First-principles data

Task: estimate the PBE result for HgSn3S4 (R-3m).
Answer: conventional cell volume (hexagonal axes, 24 atoms) 579.2 Å³

Q: What does PBEsol give for PbMgS2 (No. 156)?
A: The unit-cell volume is 110.7 Å³, the number of atoms in the cell is 4 and the volume per atom is 27.69 Å³.

Task: estimate the r2SCAN+rVV10 result for ullmannite-type PdSbTe.
Answer: volume of the unit cell (12 atoms) 284.5 Å³

Task: estimate the PBE result for InHfN2F (P-6m2).
Answer: cell volume V (Z = 1) 71.66 Å³ and volume per atom 14.33 Å³

Task: estimate the MEAM (force field) result for Co2Al5 (No. 194).
Answer: cell volume 396.4 Å³ and number of formula units Z 4

Task: estimate the PBEsol result for AuReO4 (No. 82).
Answer: volume of the conventional unit cell 237.0 Å³, number of atoms in the cell 12 and volume per atom 19.75 Å³

Task: estimate the PBEsol result for ZrNbN2 (No. 74).
Answer: unit cell volume (32 atoms) 355.7 Å³

Q: What does MS2 give for zinc-blende CdTe (F-43m)?
A: The conventional cell volume is 273.5 Å³ and the number of atoms in the cell is 8.

Task: estimate the PBE result for TiNbO4 (No. 113).
Answer: unit cell volume (12 atoms) 136.8 Å³

Task: estimate the PBEsol result for InAl5As6 (No. 156).
Answer: cell volume (Z = 1) 285.0 Å³

Q: What does r2SCAN give for RhIr3 (No. 221)?
A: The unit-cell volume is 56.28 Å³ and the number of formula units Z is 1.

Task: estimate the HSE06 result for Cs2SrZnBr6 (No. 225).
Answer: unit cell volume (Z = 4) 1435 Å³ and volume per atom 35.87 Å³

Task: estimate the rev-vdW-DF2 result for Tl2CaSe2 (No. 166).
Answer: cell volume V (hexagonal axes) 453.6 Å³ and number of formula units Z 3

Q: What does r2SCAN+rVV10 give for RbHgCl3 (P4/mmm)?
A: The cell volume V (Z = 1) is 137.7 Å³ and the volume per atom is 27.54 Å³.

Task: estimate the PET-OMAD-S (machine-learned potential) result for HgZnO2 (No. 160).
Answer: volume of the unit cell (hexagonal axes) 169.5 Å³ and number of formula units Z 3

Q: What does r2SCAN give for CaLa2Cu2O7 (I4/mmm)?
A: The unit cell volume (Z = 2) is 293.8 Å³.

Task: estimate the r2SCAN+rVV10 result for Rb2PoI6 (No. 87).
Answer: unit-cell volume (18 atoms) 786.8 Å³

Task: estimate the PBE result for rock-salt BaO.
Answer: unit cell volume 173.0 Å³ and number of atoms in the cell 8

Q: What does HSE06+D3 give for PF3 (No. 148)?
A: The volume of the unit cell (hexagonal axes) is 1351 Å³ and the number of atoms in the cell is 72.

Task: estimate the r2SCAN result for TlO2 (No. 139).
Answer: unit cell volume 78.90 Å³ and number of atoms in the cell 6

Q: What does SevenNet-l3i5 (machine-learned potential) give for Tl2MnSiSe4 (No. 121)?
A: The volume of the unit cell is 445.9 Å³ and the number of atoms in the cell is 16.

Q: What does PBEsol give for corundum-type Mg4Ta2O9?
A: The conventional cell volume (Z = 2) is 323.0 Å³.

Q: What does LDA give for VZn3Cu2 (P4/mmm)?
A: The volume of the unit cell (Z = 1) is 72.93 Å³.

Task: estimate the r2SCAN result for CaSiB (No. 187).
Answer: volume of the unit cell 47.61 Å³ and number of atoms in the cell 3